DFT results

radium magnesium plutonium oxide Ra$_2$MgPuO$_6$ (space group Fm$\bar{3}$m) / r2SCAN meta-GGA / net magnetic moment 0.0 μB/atom
ruthenium selenide Ru$_3$Se$_8$ (space group R$\bar{3}$) / r2SCAN meta-GGA / net magnetic moment 0.0 μB/atom
hafnium zirconium nitride HfZrN (space group P3m1) / r2SCAN meta-GGA / net magnetic moment 0.1 μB/atom
Nb38WO40 (space group P4) / r2SCAN meta-GGA / net magnetic moment 0.0 μB/atom
CuMg3SbF5 (space group P21) / r²SCAN+rVV10 / net magnetic moment 0.0 μB/atom
zirconium iron silicide ZrFeSi (space group Pnma) / r2SCAN meta-GGA / net magnetic moment 0.7 μB/atom
Ge$_2$SeS (space group P$\bar{1}$) / r²SCAN+rVV10 / net magnetic moment 0.0 μB/atom
ScHf$_2$Ir$_2$PtSnBiTe (space group Imm2) / r2SCAN meta-GGA / net magnetic moment 0.0 μB/atom